DFT results

Calculations on Zn₁₆MgCa₂ (R3m, #160) with DFT (r2SCAN) yield a ρλ figure of merit along the worst transport axis of 15.6 ×10⁻¹⁶ Ω m².